GaPt2Ti2Sb in I-42d, No. 122 by r²SCAN+SOC (remark: The undoped crystal's own electrons and holes change the coefficient by 10 μV/K or more up to 10¹⁸ per cm³ at 600 K and up to 10¹⁹ at 900 K, and the second set's often at heavier doping and lower temperature too. Those values hang on the gap, and on giving electrons and holes the same relaxation time. HSE06 gives these bands a gap of 1.34 eV) → undoped conductivity over relaxation time (600 K) 0.0034 ×10¹⁸ per Ω m s, undoped conductivity over relaxation time (900 K) 0.082 ×10¹⁸ per Ω m s
MgBa3Ge2 in Ibam, No. 72 by r²SCAN+SOC (remark: The undoped crystal's own electrons and holes change the coefficient by 10 μV/K or more up to 10¹⁹ per cm³ at 600 K and up to 10²⁰ at 900 K, and the second set's often at heavier doping and lower temperature too. Those values, of which some even have their sign reversed, hang on the gap, and on giving electrons and holes the same relaxation time. r2SCAN usually makes a gap too narrow. HSE06 gives these bands a gap of 0.46 eV) → undoped conductivity over relaxation time (a, 300 K) 0.0084 ×10¹⁸ per Ω m s, undoped conductivity over relaxation time (a, 600 K) 0.42 ×10¹⁸ per Ω m s, undoped conductivity over relaxation time (a, 900 K) 1.9 ×10¹⁸ per Ω m s, undoped conductivity over relaxation time (b, 300 K) 0.0022 ×10¹⁸ per Ω m s, undoped conductivity over relaxation time (b, 600 K) 0.12 ×10¹⁸ per Ω m s, undoped conductivity over relaxation time (b, 900 K) 0.59 ×10¹⁸ per Ω m s